{"compound": "a-SiO2/largely crystalline HfO2 stack with a dipole layer of 75% Dy/25% Cs oxide", "method": "r2SCAN with HSE06's opening", "remark": "a learned potential made the glass; 4f levels left out", "calculated bandgap (slab calculation) [eV]": 4.810}
{"compound": "a-SiO2/largely crystalline HfO2 with a layer of (Sn,Ti)Ox, Sn:Ti = 50:50, at 10.9×10¹⁴ cations/cm²", "method": "r2SCAN with HSE06's opening", "remark": "a learned potential made the glass; this method failed its lab check", "calculated bandgap (slab calculation) [eV]": 3.786}